Calculated properties

orthorhombic TiTaNbAl9 (Fmm2); r2SCAN; electron-phonon coupling constant λ: 0.148; electron MFP at 300 K: 15.64 nm
orthorhombic La2NiSi3 (Pmm2), on the lattice of Sr2NiSi3; PBEsol; electron-phonon coupling constant λ: 0.457; electron MFP at 300 K: 3.904 nm
orthorhombic TiNbWCu (Pmmm); r2SCAN; electron-phonon coupling constant λ: 0.527; electron MFP at 300 K: 4.262 nm
half-Heusler MgPtSb (F-43m); r2SCAN; electron-phonon coupling constant λ: 0.400; electron MFP at 300 K: 10.37 nm
CaPdZn (Imma); r2SCAN; electron-phonon coupling constant λ: 0.409; electron MFP at 300 K: 7.944 nm
cubic HfCuSn (F-43m); r2SCAN; electron-phonon coupling constant λ: 0.403; electron MFP at 300 K: 5.429 nm
cubic CaCdCu4 (F-43m); r2SCAN; electron-phonon coupling constant λ: 0.378; electron MFP at 300 K: 8.721 nm
orthorhombic SrAuZn2Sn (Imm2); r2SCAN; electron-phonon coupling constant λ: 0.596; electron MFP at 300 K: 5.989 nm
trigonal PtNiSi (P3m1), +3.6% uniaxial strain along [1-100]; PBEsol; electron-phonon coupling constant λ: 0.284; electron MFP at 300 K: 9.702 nm
monoclinic Ti2Nb2N3 (C2/m); r2SCAN; electron-phonon coupling constant λ: 0.779; electron MFP at 300 K: 2.701 nm